Q: What does r²SCAN+rVV10 give for Y2CI2 [P-3m1]?
A: The net magnetization is 0.00 μB/atom.

Task: estimate the rev-vdW-DF2 result for CrFI2 [Immm].
Answer: net magnetization 0.75 μB/atom

Task: estimate the r²SCANh result for ordered GaSb0.0625As0.6875P0.25 [I-42m].
Answer: net magnetization 0.00 μB/atom

Q: What does HSE06 hybrid DFT give for a (100)-oriented RuMnCaSi2 surface [I-4m2] (film thickness 6.0 Å)?
A: The net magnetization is 0.73 μB/atom.